Simulation summary

DFT (r2SCAN) predicts that the Ti-Mn-Co compound Ti4Mn3Co [Pmmm] has a Fermi-level density of states of 0.79 per eV per atom. DFT (r2SCAN) predicts that Zr4Ir12B15 (zirconium iridium boride) [P-1] has a Fermi-level density of states of 0.18 per eV per atom. r²SCAN+rVV10 predicts that La4SnAsS2 [P2/m] has a Fermi-level density of states of 0.34 per eV per atom. DFT (r2SCAN) gives Sc4AsO2 [Cccm] a Fermi-level density of states of 0.47 per eV per atom. DFT (r2SCAN) gives MnCo [Pm-3m] a Fermi-level density of states of 0.74 per eV per atom. DFT (r2SCAN) predicts that Co5PdSe8 (cobalt palladium selenide) [F-43m] has a Fermi-level density of states of 0.39 per eV per atom. r²SCAN+rVV10 predicts that the Y-Mn-Bi compound Y6MnBi2 [P-62m] has a Fermi-level density of states of 0.30 per eV per atom. DFT (r2SCAN) gives Pd5Si (palladium silicide) [C2/m] a Fermi-level density of states of 0.47 per eV per atom. r²SCAN+rVV10 gives AuNb2S4 [P3m1] a Fermi-level density of states of 0.38 per eV per atom. DFT (r2SCAN) predicts that Na3PaHf2S6 (sodium protactinium hafnium sulfide) [C2/m] has a Fermi-level density of states of 0.34 per eV per atom. DFT (r2SCAN) predicts that Y2ScCu4Ge4 (yttrium scandium copper germanide) [Immm] has a Fermi-level density of states of 0.19 per eV per atom. DFT (r2SCAN) predicts that Hf2Zr4C3S3 [C2/c] has a Fermi-level density of states of 0.16 per eV per atom. DFT (r2SCAN) predicts that Ba3AuIn3Ge2 (barium gold indium germanide) [P-62m] has a Fermi-level density of states of 0.34 per eV per atom. DFT (r2SCAN) gives the Nb-In compound Nb3In [Cmcm] a Fermi-level density of states of 0.58 per eV per atom. DFT (r2SCAN) gives the Ba-Zn-Ga compound BaZn6Ga12 [R-3m] a Fermi-level density of states of 0.32 per eV per atom. DFT (r2SCAN) predicts that SmCo12B6 (samarium cobalt boride) [R-3m] has a Fermi-level density of states of 0.56 per eV per atom. DFT (r2SCAN) predicts that the Ti-Mo-Sn compound Ti12MoSn3 [Pmmm] has a Fermi-level density of states of 0.72 per eV per atom. DFT (r2SCAN) gives the Pu-Pb compound PuPb2 [I41/amd] a Fermi-level density of states of 1.01 per eV per atom. DFT (r2SCAN) predicts that HfSe [P63/mmc] has a Fermi-level density of states of 0.28 per eV per atom. DFT (r2SCAN) predicts that EuSnTeO6 [P312] has a Fermi-level density of states of 0.34 per eV per atom. DFT (r2SCAN) predicts that the Sr-Ir-In compound Sr3Ir2In2 [Pbcm] has a Fermi-level density of states of 0.39 per eV per atom. DFT (r2SCAN) gives Ba2LaNb5O15 (barium lanthanum niobium oxide) [P4/mbm] a Fermi-level density of states of 0.15 per eV per atom. DFT (r2SCAN) gives ω-Hf a Fermi-level density of states of 0.67 per eV per atom. DFT (r2SCAN) gives Rh4Cu2B3 (rhodium copper boride) [Amm2] a Fermi-level density of states of 0.28 per eV per atom.